First-principles data

Calculations on tetragonal LaPd12 (I4/mmm) with r²SCAN (remark: metallic, and in good metals electrons carry most of the heat) yield a Pugh's ductility index (B/G) of 3.76, a speed of sound (longitudinal) of 4.42 km/s, a transverse elastic wave velocity vt of 1.96 km/s, a mean sound speed of 2.21 km/s, a Debye temperature θD of 258 K and a κL,min of 0.71 W/(m K).
With r²SCAN, we obtain for tetragonal Zr5TaZn4 (P4/mmm) (remark: metallic, and in good metals electrons carry most of the heat) a Pugh's ductility index (B/G) of 3.56, a speed of sound (longitudinal) of 4.49 km/s, a transverse elastic wave velocity vt of 2.03 km/s, a mean sound speed of 2.29 km/s, a Debye temperature θD of 256 K and a κL,min of 0.67 W/(m K).
With r2SCAN+rVV10, we obtain for orthorhombic Ca2SnS4 (Cmmm) a Pugh's ductility index (B/G) of 1.55, a speed of sound (longitudinal) of 5.34 km/s, a transverse elastic wave velocity vt of 3.14 km/s, a mean sound speed of 3.49 km/s, a Debye temperature θD of 355 K and a κL,min of 0.76 W/(m K).
With r2SCAN+rVV10, we obtain for BaAgCrTe3 (P21/m) a Pugh's ductility index (B/G) of 2.08, a speed of sound (longitudinal) of 3.22 km/s, a transverse elastic wave velocity vt of 1.74 km/s, a mean sound speed of 1.95 km/s, a Debye temperature θD of 189 K and a κL,min of 0.40 W/(m K).
With r²SCAN, we obtain for BaCaMgIn (F-43m) (remark: metallic, and in good metals electrons carry most of the heat) a Pugh's ductility index (B/G) of 1.65, a speed of sound (longitudinal) of 3.51 km/s, a transverse elastic wave velocity vt of 2.03 km/s, a mean sound speed of 2.26 km/s, a Debye temperature θD of 207 K and a κL,min of 0.40 W/(m K).
Calculations on rhombohedral Sc2FeZn3 (R-3m) with r²SCAN (remark: metallic, and in good metals electrons carry most of the heat) yield a Pugh's ductility index (B/G) of 1.80, a speed of sound (longitudinal) of 5.29 km/s, a transverse elastic wave velocity vt of 2.98 km/s, a mean sound speed of 3.32 km/s, a Debye temperature θD of 391 K and a κL,min of 0.98 W/(m K).
With r2SCAN+rVV10, we obtain for orthorhombic Ca3Se2S (Immm) a Pugh's ductility index (B/G) of 1.44, a speed of sound (longitudinal) of 5.61 km/s, a transverse elastic wave velocity vt of 3.37 km/s, a mean sound speed of 3.73 km/s, a Debye temperature θD of 381 K and a κL,min of 0.81 W/(m K).
With r²SCAN, we obtain for CaPd4 (I4/m) (remark: metallic, and in good metals electrons carry most of the heat) a Pugh's ductility index (B/G) of 2.90, a speed of sound (longitudinal) of 4.32 km/s, a transverse elastic wave velocity vt of 2.10 km/s, a mean sound speed of 2.36 km/s, a Debye temperature θD of 275 K and a κL,min of 0.73 W/(m K).
Calculations on Mg2BN2Cl (Pbca) with r²SCAN yield a Pugh's ductility index (B/G) of 2.33, a speed of sound (longitudinal) of 7.15 km/s, a transverse elastic wave velocity vt of 3.74 km/s, a mean sound speed of 4.18 km/s, a Debye temperature θD of 513 K and a κL,min of 1.4 W/(m K).
Calculations on Na6PbBr8 (Fm-3m) with r2SCAN+rVV10 yield a Pugh's ductility index (B/G) of 1.68, a speed of sound (longitudinal) of 3.04 km/s, a transverse elastic wave velocity vt of 1.75 km/s, a mean sound speed of 1.94 km/s, a Debye temperature θD of 191 K and a κL,min of 0.40 W/(m K).
Calculations on triclinic (C6H8N2)(C6Br2F4) (P-1) with r2SCAN+rVV10 yield a Pugh's ductility index (B/G) of 2.46, a speed of sound (longitudinal) of 3.17 km/s, a transverse elastic wave velocity vt of 1.63 km/s, a mean sound speed of 1.83 km/s, a Debye temperature θD of 241 K and a κL,min of 0.70 W/(m K).
With r²SCAN, we obtain for cubic ScZrNiIr (F-43m) (remark: metallic, and in good metals electrons carry most of the heat) a Pugh's ductility index (B/G) of 3.26, a speed of sound (longitudinal) of 4.82 km/s, a transverse elastic wave velocity vt of 2.25 km/s, a mean sound speed of 2.53 km/s, a Debye temperature θD of 295 K and a κL,min of 0.79 W/(m K).